[r²SCAN] BeGeAsP in I212121: high-frequency dielectric constant ε∞ = 10.3, ε_ion = 1.12, optical index n = 3.22, refractive index anisotropy (Δn) = 0.022, optical reflectivity at photon energies below Eg = 0.276, electronic polarisability = 13.4 Å³ per formula unit
[HSE] Sr2Ti6O13 in C2/m: high-frequency dielectric constant ε∞ = 6.19, optical index n = 2.49, refractive index anisotropy (Δn) = 0.637, optical reflectivity at photon energies below Eg = 0.182, electronic polarisability = 39.4 Å³ per formula unit
[HSE] K2CrOF5 in Cmcm: high-frequency dielectric constant ε∞ = 2.20, optical index n = 1.48, refractive index anisotropy (Δn) = 0.054, optical reflectivity at photon energies below Eg = 0.038, electronic polarisability = 9.22 Å³ per formula unit
[HSE] SrCa2Sc6O12 in P-3: high-frequency dielectric constant ε∞ = 3.91, optical index n = 1.98, refractive index anisotropy (Δn) = 0.039, optical reflectivity at photon energies below Eg = 0.108, electronic polarisability = 29.9 Å³ per formula unit
[r²SCAN] Ba3SrNb2O9 in P63/m: high-frequency dielectric constant ε∞ = 3.83, ε_ion = 15.8, optical index n = 1.96, refractive index anisotropy (Δn) = 0.094, optical reflectivity at photon energies below Eg = 0.105, electronic polarisability = 28.7 Å³ per formula unit
[HSE] tetragonal PbVO3: high-frequency dielectric constant ε∞ = 5.15, optical index n = 2.27, refractive index anisotropy (Δn) = 0.028, optical reflectivity at photon energies below Eg = 0.151, electronic polarisability = 9.50 Å³ per formula unit
[r²SCAN+U and HSE06] CaFe4(PO4)4 in P1: high-frequency dielectric constant ε∞ = 2.60, ε_ion = 3.84, optical index n = 1.61, refractive index anisotropy (Δn) = 0.060, optical reflectivity at photon energies below Eg = 0.055, electronic polarisability = 31.9 Å³ per formula unit
[HSE] wittichenite BiCu3S3: high-frequency dielectric constant ε∞ = 8.46, optical index n = 2.91, refractive index anisotropy (Δn) = 0.200, optical reflectivity at photon energies below Eg = 0.238, electronic polarisability = 22.9 Å³ per formula unit